crystal & space group & functional & result \\
\hline
FeSi$_5$ & I4/mcm, no. 140 & CHGNet 0.3.0 (machine-learned potential) & volume of the conventional unit cell (24 atoms) 317.5 Å³ \\
Cs$_2$LiScF$_6$ & Fm$\bar{3}$m, no. 225 & HSE06 & unit cell volume 662.0 Å³; number of atoms in the cell 40; volume per atom 16.55 Å³ \\
MgLu$_2$GeO$_6$ & R3, no. 146 & SevenNet-0+D3(BJ) (machine-learned potential) & cell volume (hexagonal axes, Z = 3) 335.4 Å³; volume per atom 11.18 Å³ \\
BaLa$_2$Zn$_3$ & P4/mmm, no. 123 & PET-MAD-S 1.6 (machine-learned potential) & cell volume V 170.7 Å³; number of formula units Z 1; volume per atom 28.45 Å³ \\
CdAs2Cl2 & R-3m & rev-vdW-DF2 & unit cell volume (hexagonal axes, Z = 3) 383.1 Å³ \\
Ca2Zn4S5Se & P3m1 & MACE-MPA-0 (machine-learned potential) & volume of the unit cell 291.7 Å³; number of formula units Z 1; volume per atom 24.30 Å³ \\
BeHgSi2As4 & I-4 & HSE06 & unit-cell volume 340.8 Å³; number of atoms in the cell 16 \\
Tl$_3$BiCl$_6$ & Fm$\bar{3}$m, no. 225 & LDA & volume of the conventional unit cell (Z = 4) 1325 Å³; volume per atom 33.14 Å³ \\
CsK$_2$Sb & Fm$\bar{3}$m, no. 225 & r2SCAN+rVV10 & unit-cell volume 624.5 Å³; number of atoms in the cell 16 \\
W$_2$Hf$_2$S$_7$Se & Pm, no. 6 & PBE+D3(BJ) & volume of the unit cell (12 atoms) 233.3 Å³; volume per atom 19.44 Å³ \\
ZrTiS$_4$ & P2/m, no. 10 & HSE06+D3 & unit cell volume 127.4 Å³; number of formula units Z 1 \\
Po$_5$Te$_4$I & R$\bar{3}$m, no. 166 & r2SCAN+rVV10 & unit cell volume (hexagonal axes, 30 atoms) 1059 Å³ \\